Simulation summary

Crystal & Symmetry & Method & Calculated direct band gap with SOC [eV] \\
\hline
orthorhombic Tl2GaCl3 & Immm & r²SCAN+rVV10 & 1.96 \\
Ag3TaTe4 & P-43m & r²SCAN+rVV10 & 1.79 \\
Cs3CaSn2Br9 & P-3m1 & r²SCAN+rVV10 & 2.13 \\
LiPbAuSe2 & P2/c & r²SCAN+rVV10 & 1.23 \\